First-principles data

Al4GaAs2P3 (I-4m2) by r2SCAN meta-GGA => vt (polycrystal) 3.926 km/s, ΘD (elastic) 467.7 K
ZrO2 with a LuW overlayer by r2SCAN meta-GGA (remark: a learned potential made the glass) => vacuum WF of the gate electrode with the dielectric removed 3.11 eV, work per unit area to separate the interface without relaxation 4.15 J/m²
HgSr2AsP (Cmc21) by r2SCAN+rVV10 => number of electrons in occupied 3p states per P atom 4.7, occupied P 3p band center relative to the valence band maximum -1.92 eV
Nb8SrO14 (Pbam) by strained cells' levels (r2SCAN, without spin-orbit coupling) => deformation potential E_def of the valence band 1.1 eV
Ni2SrF8 (C2), T = 600 K by r2SCAN+U => upper cut-off frequency enclosing 50% of the integrated spectral thermal conductivity κ(ω) for 100 nm grains 61 cm⁻¹, upper cut-off frequency enclosing 90% of the integrated spectral thermal conductivity κ(ω) for 100 nm grains 375 cm⁻¹
Ni3GeTe2, two-dimensional crystal, parallel-stacked bilayer, Te on top of Te by PBEsol+DMFT => max. long-lived d moment (PM state) 0.079 Bohr magnetons, largest equal-time local magnetic moment of any d shell 0.991 Bohr magnetons, quasiparticle mass enhancement factor m*/mb 1.246
(11-20) NiCo5Rh surface (R3m), 3.8-Å-thick slab by DFT (PBEsol) => computed bandgap energy 0.00 eV
AlGa2Ni5 (I4/mmm) by r2SCAN meta-GGA => CIE 1976 lightness 80, colour parameter a* -1, CIE 1976 b* coordinate 14, chroma C* 14